GaBeNaCl$_4$ (space group P2$_1$/m, No. 11) / r²SCAN shifted to the HSE06 gap / zero-frequency electronic refractive index: 1.79 / high-frequency dielectric constant ε$_∞$: 3.21 / index of refraction n for 589 nm light: 1.83 / Δn(λ → ∞): 0.036 / optical birefringence at 589 nm: 0.041 / constringence: 28
TaCrMn$_2$O$_6$ (space group R3, No. 146) / DFT-HSE06 / calculated minimum direct band gap: 3.85 eV / calculated band gap with SOC: 3.78 eV
Ga$_2$Hf$_2$La (space group I4/mmm, No. 139) / DFT-PBEsol / enthalpy of formation: -0.38 eV per atom
Y$_{0.5}$Bi$_{0.5}$GaO$_3$/YGaO$_3$ interface grown on YGaO$_3$(001) / a dielectric-dependent hybrid + spin-orbit coupling (remark: this method failed a lab check: barrier for electrons) / conduction band step from Y$_{0.5}$Bi$_{0.5}$GaO$_3$ to YGaO$_3$: 0.905 eV
Sr2Fe(CN)2 (space group Ibam) / DFT-r2SCAN / energy above hull (E$_{hull}$): 8 meV atom⁻¹ / E$_{coh}$: 5.33 eV per atom / mass per unit volume: 4.70 g/cc
InB$_4$Sb$_5$ (space group Imm2, No. 44) / OFR2 / mean density of states in a window of roughly ±0.2 eV centred on E$_F$: 0.080 states/eV per atom
In$_2$BaTeSe$_3$ (space group C2, No. 5), -1% biaxial strain in the (100) plane / DFT-r2SCAN / lowest optical phonon frequency at Γ (imaginary shown as negative): 32.98 cm⁻¹ / one-third of the trace of the high-frequency dielectric tensor: 6.153 / static refractive index n(0) averaged over directions: 2.481
Cu$_6$Ir (space group R$\bar{3}$m, No. 166), +0.5% uniaxial strain along [0001] / DFT-r2SCAN / strain averaged over the two transverse directions: -0.120 %
Cu$_3$Sn(001) on a BaZrO$_3$(100) substrate / r²SCAN+rVV10 (remark: this method failed a lab check: work of separation) / work of separation: 1.00 J/m^2
Nb$_3$Te$_4$(10$\bar{1}$0) on a rhombohedral LaAlO$_3$(10$\bar{1}$4) substrate / r²SCAN+rVV10 (remark: this method failed a lab check: work of separation) / work of separation: 1.40 J/m^2
B19 IrMo, -3% uniaxial strain along [001] / DFT (LDA) / lowest optical phonon frequency at Γ (imaginary shown as negative): 100.0 cm⁻¹
ScMg$_2$BiO$_6$ (space group R3, No. 146), p-type carriers / HSE06 + spin-orbit coupling / absolute Seebeck coefficient S(T = 600 K) at doping level N = 1e+18 cm⁻³: 860 μV/K / absolute Seebeck coefficient S(T = 600 K) at doping level N = 1e+19 cm⁻³: 662 μV/K / absolute Seebeck coefficient S(T = 600 K) at doping level N = 1e+20 cm⁻³: 464 μV/K / absolute Seebeck coefficient S(T = 600 K) at doping level N = 1e+21 cm⁻³: 267 μV/K
TaLaN$_2$O (space group Fmmm, No. 69) / DFT-HSE06 / mean atomic volume: 13.0 Å³ per atom
GaRh$_2$YCa (space group Imm2, No. 44) / DFT-r2SCAN / imaginary part of the interband dielectric function at 0.5 eV: 62 / imaginary part of the interband dielectric function at 0.75 eV: 45 / imaginary part of the interband dielectric function at 1 eV: 27 / imaginary part of the interband dielectric function at 1.25 eV: 19 / imaginary part of the interband dielectric function at 1.5 eV: 16 / imaginary part of the interband dielectric function at 2 eV: 13
tetragonal GeO$_2$(100) with a NiB(010) overlayer / r²SCAN+rVV10 with HSE06 band edges (remark: this method failed a lab check: a barrier's change between two metals on one substrate) / Schottky barrier height for electrons: -0.0550 eV / Schottky barrier height for holes: 3.80 eV
NiTiTaO6 (space group P42nm) / r²SCAN+U / energy offset ΔE to the next same-spin valence band: 0.12 eV
Y3Mg3RhPd2 (space group P-62m) / DFT-r2SCAN / enthalpy of formation: -0.67 eV per atom
SrZnIn3 (space group I4mm) / DFT-r2SCAN / L*: 81 / CIELAB a*: 3 / CIELAB yellow-blue coordinate b*: -7 / chroma C*: 8
Hf$_3$Te$_2$SeH$_3$I$_3$ (space group Cm, No. 8) / HSEsol (remark: doubtful: it includes the strain energy of another functional's geometry) / energy relative to the composition-weighted average of HfTeHI and HfSeHI in their R3m forms: 0.895 meV atom⁻¹
crystalline Nb$_3$MoC$_4$ electrode on a-Al$_2$O$_3$, with 7 O/nm² at the interface / DFT-r2SCAN (remark: a learned potential made the glass; this method failed its lab check) / effective work function: 4.810 eV
ZnSe(110) on a CdTe(110) substrate / r²SCAN+rVV10 / work of separation: 0.15 J/m^2 / shortest nearest-neighbour distance across the interface: 2.74 Å / interface dipole (ID): 0.24 eV
V5MoSb2 (space group P-4m2) / DFT-r2SCAN / Sb 5p orbital occupancy per atom: 3.6 / centre of gravity of the occupied Sb 5p states with respect to the Fermi energy: -4.75 eV
Mn$_{12}$Sm$_2$P$_7$ (space group P$\bar{6}$, No. 174) / DFT-r2SCAN / non-4f contribution to the total magnetic moment: 0.00 μB per formula unit
As2SeS2 (space group P21/c), Ge on As's site, site 4e at 0.29 0.67 0.98 / DFT-HSE06 / (+/0) charge transition level above the VBM: 0.44 eV / (+/0) charge transition level below the CBM: 1.36 eV / (0/-) charge transition level above the VBM: 0.74 eV / (0/-) charge transition level below the CBM: 1.06 eV
Al$_2$ZnGeN$_4$ (space group Pmn2$_1$, No. 31) / DFT-r2SCAN / mass per unit volume: 4.73 g/cc / energy above the lowest-energy combination of other phases: -3 meV atom⁻¹ / E$_{coh}$: 4.95 eV per atom
In$_2$Zn$_4$Ba$_3$ (space group C2/m, No. 12) / DFT-r2SCAN / reflectance at a wavelength of 450 nm: 46 % / reflectance at a wavelength of 550 nm: 49 % / reflectance at a wavelength of 633 nm: 58 % / reflectance at a wavelength of 650 nm: 59 %
orthorhombic RuTe$_2$ / DFT-r2SCAN / mass per unit volume: 8.53 g/cc / energy above the lowest-energy combination of other phases: -398 meV atom⁻¹ / E$_{coh}$: 4.01 eV per atom; vs expt.: RuTe2 (pyrite, Pa-3): density = 9.066 g/cm³
Li$_2$H$_4$TeO$_6$ (space group C2/c, No. 15) / r²SCAN+rVV10 / electron band mass: 0.56 m_e
La6Co2Pt (space group P-31m) / SevenNet-0 (machine-learned potential) (remark: doubtful: it relaxed to a cell whose proportions differ from the given one's by over 8%) / C11: 36.13 GPa / C12: 35.75 GPa / C13: 27.18 GPa / C33: 43.69 GPa / C44: 5.57 GPa
L21 GaTaCo$_2$ / DFT-r2SCAN / mean E$_{vac}$ for a set of vacancies: 1.70 eV
Pnnm FeP2(101) on Fd-3m Ge(100) / r²SCAN+rVV10 with HSE06 band edges / valence band step from Ge to FeP$_2$: -1.16 eV / conduction band step from Ge to FeP$_2$: -0.22 eV
MoTaSnS$_6$ (space group P3m1, No. 156), at 1.5 GPa / DFT-r2SCAN / mean density of states in a window of roughly ±0.2 eV centred on E$_F$: 0.325 states/eV per atom